## Gd1 Nb1 O6 Ti1 [P21/c]
hybrid DFT (HSE06) results
volume of the conventional unit cell: 429.8 Å³
number of formula units Z: 4

## rutile (TiO2)
DFT (r2SCAN) results
unit cell volume (6 atoms): 62.41 Å³

## tetragonal CrB
DFT (r2SCAN) results
cell volume: 131.5 Å³
number of atoms in the cell: 16
volume per atom: 8.217 Å³

## Sn2Ge2Se3Te [Pmmm]
DFT-PBE results
unit cell volume: 213.4 Å³
number of formula units Z: 1

## SrMg2F6 [Pnma]
DFT (r2SCAN) results
cell volume: 457.6 Å³
number of atoms in the cell: 36

## MgAgAs-type HfNiSn
DFT-PBE results
unit cell volume: 229.9 Å³
number of formula units Z: 4

## Al1 Sb1 [P4/nmm]
DFT (LDA) results
unit cell volume: 87.89 Å³
number of atoms in the cell: 4

## Ba1 In3 Pt1 [I4mm]
DFT-PBEsol results
unit cell volume: 261.7 Å³
number of formula units Z: 2

## As2 Li2 Th1 [P-3m1]
HSE06+D3 results
unit cell volume: 104.1 Å³
number of atoms in the cell: 5

## Br1 O1 Tm1 [R-3m]
vdW-DF-cx results
unit cell volume (hexagonal axes, 18 atoms): 357.8 Å³

## I6 Mn1 W1 [R-3]
r²SCAN+U+rVV10 results
volume of the conventional unit cell (hexagonal axes, 24 atoms): 815.5 Å³

## Ni2Ge [P-62m]
DFT-PBEsol results
unit cell volume (Z = 3): 103.8 Å³

## Se4 Ta1 W1 [C2/m]
PBE+D3(BJ) results
conventional cell volume (Z = 4): 491.7 Å³
volume per atom: 20.49 Å³

## La1 Ni1 Sn3 [I4mm]
r²SCAN+rVV10 results
conventional cell volume (10 atoms): 237.9 Å³

## Al3 Pd2 Pt1 Zr3 [P-62m]
SevenNet-0 (machine-learned potential) results
unit cell volume (9 atoms): 162.6 Å³

## Heusler FeCo2In [Fm-3m]
MACE-MPA-0 (machine-learned potential) results
conventional cell volume (Z = 4): 213.8 Å³

## Cs1 F2 Tl1 [C2/m]
DFT (r2SCAN) results
volume of the unit cell (Z = 4): 396.9 Å³
volume per atom: 24.81 Å³

## Ag3 Co1 Pd2 Sc3 Zn3 [Imm2]
DFT (r2SCAN) results
unit cell volume (24 atoms): 390.7 Å³

## B2 C2 Sr1 [I4/mcm]
DFT (r2SCAN) results
unit cell volume (Z = 4): 237.8 Å³
volume per atom: 11.89 Å³

## Au1 Pb3 [I-42m]
DFT (r2SCAN) results
volume of the unit cell (32 atoms): 880.0 Å³

## Cl3 Fr1 In2 [I4/mmm]
r²SCAN+SOC results
cell volume: 453.4 Å³
number of formula units Z: 2
volume per atom: 37.79 Å³

## LiCo6P4 [P-6m2]
revTPSS results
unit-cell volume (11 atoms): 119.3 Å³

## Mo1 S4 W1 [Pc]
rev-vdW-DF2 results
unit cell volume: 215.2 Å³
number of formula units Z: 2
volume per atom: 17.93 Å³

## Bi2 Ca1 Li2 Sr1 [P-3m1]
r²SCAN+rVV10 results
unit cell volume: 163.4 Å³
number of formula units Z: 1

## Ti2SnC MAX phase [P63/mmc]
DFT (LDA) results
conventional cell volume (8 atoms): 114.2 Å³

## Fe2 Ga1 Ni2 [R-3m]
DFT (r2SCAN) results
unit cell volume (hexagonal axes, Z = 3): 174.7 Å³
volume per atom: 11.65 Å³

## In1 N3 Sc2 [I4/mmm]
PET-OMat-S+D3(BJ) (machine-learned potential) results
conventional cell volume: 140.9 Å³
number of formula units Z: 2

## Ru3NiCuAl3 [Amm2]
MACE-MPA-0 (machine-learned potential) results
cell volume V: 210.2 Å³
number of atoms in the cell: 16

## Ge1 Si2 Ti2 V1 [Cmmm]
PET-OMat-S (machine-learned potential) results
unit cell volume (12 atoms): 175.3 Å³

## Ag1 B1 O2 [I-42d]
DFT-PBEsol results
unit cell volume (16 atoms): 146.1 Å³

## As1 Ga1
Tersoff (force field) results
unit cell volume (8 atoms): 180.6 Å³

## Ag1 In1 Pt1 Sc1 [F-43m]
optB88-vdW results
volume of the unit cell: 299.7 Å³
number of atoms in the cell: 16